Simulation summary

At the GFN1-xTB (tight binding) level, α-Ti (P63/mmc) (-2.4% biaxial strain in the (0001) plane, other dimensions held) shows an E_strain of 24.23 meV/atom and an average in-plane normal stress (+ tensile, − compressive) of -9.903 GPa.
According to DFT-r2SCAN, AgCdF4 (P2_1/c, No. 14) has a formation energy per atom of -1.87 eV atom⁻¹.